Computed values

Formula & Space group & System & Method & Remark & Result & lab value \\
\hline
CoPtNi (11-20) & P3m1, #156 & 5.2 Å thin film & GGA-PBEsol & - & average nearest-neighbour interatomic distance 2.384 Å; film thickness (nucleus to nucleus) 4.017 Å; shortest nearest-neighbor distance 2.306 Å & - \\
MgHf2O5 (001) & Cmcm, #63 & 10.5 Å thin film & GGA-PBE & - & average nearest-neighbour interatomic distance 1.967 Å; film thickness (nucleus to nucleus) 9.422 Å; shortest nearest-neighbor distance 1.843 Å & - \\
Zn2In2O5 & - & 2D form, in the Cd2In2O5 lattice & GGA-PBEsol & - & average nearest-neighbour interatomic distance 2.152 Å; geometric thickness (center to center of the outermost atoms) 9.020 Å; average distance from the Zn site to its 6 nearest neighbors 2.220 Å & - \\
NaYSe2 & R-3m, #166 & in the NaYS2 lattice & GGA-PBEsol & - & average nearest-neighbour interatomic distance 2.793 Å; average distance from the Se site to its 6 nearest neighbors 2.807 Å & - \\
CsK (101) & P4/mmm, #123 & 11.7 Å thin film & GGA-PBEsol & - & average nearest-neighbour interatomic distance 4.764 Å; film thickness (nucleus to nucleus) 8.254 Å; shortest nearest-neighbor distance 4.700 Å & - \\
Mn2B & I4/mcm & on the lattice of Ni2B & GGA-PBEsol & - & average nearest-neighbour interatomic distance 2.117 Å; average distance from the Mn site to its 15 nearest neighbors 2.440 Å & - \\
VNi3 & I4/mmm & on the lattice of NbNi3 & GGA-PBEsol & - & average nearest-neighbour interatomic distance 2.538 Å; average distance from the V site to its 12 nearest neighbors 2.563 Å & - \\
K & Im-3m & - & GGA-PBEsol & doubtful & average nearest-neighbour interatomic distance 4.513 Å; a-axis lattice constant 5.211 Å; average distance from the K site to its 8 nearest neighbors 4.513 Å & a = 5.334 Å (bcc, 293 K) \\
altaite (PbTe) & - & (110) surface, 6.9 Å thin film & GGA-PBEsol & - & average nearest-neighbour interatomic distance 3.134 Å; film thickness (nucleus to nucleus) 4.438 Å; shortest nearest-neighbor distance 3.091 Å & - \\
AlB2-type TiB2 & P6/mmm, #191 & -4.5% biaxial (0001) strain at constant perpendicular cell length & GGA-PBEsol & - & average nearest-neighbour interatomic distance 1.877 Å; minimum distance from B to its nearest neighbors 1.664 Å; longest B bond length in the first coordination shell 1.664 Å & - \\
NaTl-type LiGa & - & -1% biaxial strain parallel to (001) & GGA-PBEsol & doubtful & average nearest-neighbour interatomic distance 2.656 Å; minimum distance from Ga to its nearest neighbors 2.656 Å; longest Ga bond length in the first coordination shell 2.656 Å; (001) out-of-plane strain 1.115 % & - \\
NaTiSe2 & R-3m, #166 & in the NaTiS2 lattice & GGA-PBEsol & - & average nearest-neighbour interatomic distance 2.564 Å; average distance from the Se site to its 3 nearest neighbors 2.512 Å & - \\
LaZn & Pm-3m, #221 & in the YZn lattice & GGA-PBEsol & - & average nearest-neighbour interatomic distance 3.048 Å; average distance from the La site to its 8 nearest neighbors 3.048 Å & - \\
TaNb & P4/nmm, #129 & in the TaMo lattice & GGA-PBEsol & - & average nearest-neighbour interatomic distance 2.764 Å; average distance from the Nb site to its 8 nearest neighbors 2.764 Å & - \\
defect chalcopyrite CdAl2S4 & I-4 & - & GGA-PBEsol & doubtful & average nearest-neighbour interatomic distance 2.299 Å; cell parameter along the c axis 10.14 Å & a = 5.564, c = 10.32 Å (thiogallate) \\
HgZnSe2 (10-10) & P6_3mc, #186 & 7.3 Å thin film & GGA-PBE & - & average nearest-neighbour interatomic distance 2.484 Å; film thickness (nucleus to nucleus) 6.953 Å; shortest nearest-neighbor distance 2.344 Å & - \\